| compound | symmetry | functional | remark | result |
|---|---|---|---|---|
| Si2CGe | P3m1 | GFN1-xTB (tight binding) | - | volume of the unit cell (12 atoms) 198.5 Å³ |
| Bi₂Sn₃As₆ | R3m, rhombohedral | r2SCAN | - | cell volume (hexagonal axes) 839.8 Å³; number of atoms in the cell 33; volume per atom 25.45 Å³ |
| Ga4Sb2O9 | Pbam | r2SCAN | - | volume of the conventional unit cell (Z = 2) 383.7 Å³; volume per atom 12.79 Å³ |
| Cd2ThS4 | Cmmm | SevenNet-l3i5 (machine-learned potential) | - | unit-cell volume (14 atoms) 352.1 Å³ |
| Ti₃Pt₂PdZn₂Al | Amm2, orthorhombic | MACE-MPA-0 (machine-learned potential) | - | volume of the conventional unit cell (Z = 2) 279.3 Å³ |
| Y₂ZnAl₃ | Fmmm, orthorhombic | r2SCAN | - | cell volume V (48 atoms) 999.4 Å³ |
| RuIrCuNi | P4mm, tetragonal | SevenNet-l3i5 (machine-learned potential) | - | unit-cell volume (Z = 1) 51.86 Å³ |
| In2SiSTe2 | P3m1 | LDA | doubtful: it relaxed to a cell whose proportions differ from the given one's by over 8% | unit cell volume (6 atoms) 146.6 Å³; volume per atom 24.43 Å³ |
| 1T-SnSe₂ | - | SevenNet-0+D3(BJ) (machine-learned potential) | - | unit-cell volume 74.67 Å³; number of atoms in the cell 3; volume per atom 24.89 Å³ |
| SiGe₃ | Cmcm, orthorhombic | PBE | - | cell volume 367.4 Å³; number of formula units Z 4 |
| Na₇Sb₆S₁₃ | R-3, rhombohedral | r2SCAN+rVV10 | - | cell volume (hexagonal axes) 1778 Å³; number of atoms in the cell 78; volume per atom 22.80 Å³ |
| GaYN2 | Cm | LDA | - | unit cell volume 332.6 Å³; number of formula units Z 6 |
| Rb₂BrF | P4/mmm, tetragonal | PBEsol | - | cell volume V 133.1 Å³; number of atoms in the cell 4 |
| C | R-3m, rhombohedral | GFN1-xTB (tight binding) | - | cell volume V (hexagonal axes) 104.4 Å³; number of atoms in the cell 12; volume per atom 8.698 Å³ |
| InSc₂CSn | P4/mmm, tetragonal | r2SCAN | - | conventional cell volume (5 atoms) 95.44 Å³ |
| WVS₂Se₂ | P3m1, trigonal | HSE06+D3(BJ) | - | unit cell volume (Z = 1) 105.8 Å³ |
| Zr₂NbSb | Ama2, orthorhombic | PBEsol | - | conventional cell volume 321.8 Å³; number of formula units Z 4 |
| Cs2NaAlBr6 | Fm-3m | r2SCAN | - | unit cell volume (Z = 4) 1296 Å³; volume per atom 32.39 Å³ |
| Ca₃AsSb | Pmm2, orthorhombic | vdW-DF-cx | - | unit-cell volume (5 atoms) 177.3 Å³ |
| TaNb₄TiC₃ | Cm, monoclinic | r2SCAN | - | cell volume (18 atoms) 249.1 Å³; volume per atom 13.84 Å³ |
| Sb4STe5 | P-1 | revPBE+D3(BJ) | - | unit cell volume (10 atoms) 293.8 Å³; volume per atom 29.38 Å³ |
| Mg4Au8Al3Si | Pm-3m | SevenNet-l3i5 (machine-learned potential) | - | unit-cell volume 275.8 Å³; number of formula units Z 1; volume per atom 17.23 Å³ |
| Ca₅SnSb₂ | I4/mcm, tetragonal | PBEsol | - | unit-cell volume (32 atoms) 939.8 Å³; volume per atom 29.37 Å³ |
| C₃H₁₂GaN | R3m, rhombohedral | PET-MAD-S 1.6+D3(BJ) (machine-learned potential) | - | conventional cell volume (hexagonal axes) 485.0 Å³; number of formula units Z 3; volume per atom 9.510 Å³ |
| Ni₂CoSe₂ | Ibam, orthorhombic | r2SCAN | - | unit-cell volume (20 atoms) 275.4 Å³ |
| LuYAu6 | R-3m | MACE-MPA-0 (machine-learned potential) | - | cell volume V (hexagonal axes) 484.8 Å³; number of atoms in the cell 24 |
| Rb₃Bi₂ZrTe₆ | C2/m, monoclinic | r2SCAN+rVV10 | - | volume of the conventional unit cell 887.0 Å³; number of formula units Z 2 |
| NbAgCu₄ | F-43m, cubic | MS1 | - | volume of the conventional unit cell 313.4 Å³; number of formula units Z 4 |
| MgZn₄SeTe₄ | R3m, rhombohedral | HSE06 | - | unit cell volume (hexagonal axes) 860.9 Å³; number of formula units Z 3 |
| GeSi7C2 | P1 | r2SCAN | - | volume of the conventional unit cell 160.8 Å³; number of atoms in the cell 10 |
| W₃Mo | Cmmm, orthorhombic | PBEsol | - | cell volume V 124.8 Å³; number of formula units Z 2 |
| SnPtS₃Se | P3m1, trigonal | r2SCAN+D3(BJ) | - | unit cell volume (6 atoms) 129.8 Å³ |